Q: What does HSE06 give for an In-for-Zn substitution (In_Zn) in zinc blende ZnSe?
A: The net spin moment (charge +1) is 0 μB.

Task: estimate the r2SCAN result for CaCeF₆ (space group Fm-3m, No. 225).
Answer: energy above hull 49 meV/atom, cohesive energy 5.45 eV/atom and density 2.83 g/cm³
Experiment gives CaCeF6 (hexagonal) a density of 5.01 g/cm³ (X-ray density).

Q: What does r2SCAN give for K₂Cr₂PuS₆ (space group C2/m, No. 12)?
A: The other spins edge below the valence band top is 0.67 eV and the other spins edge above the conduction band bottom is 1.23 eV.

Q: What does r2SCAN+rVV10 give for tetragonal CuInS₂(110) on a tetragonal CdZnTe₂(100) [zincblende (110)] substrate?
A: The shortest distance across is 2.64 Å.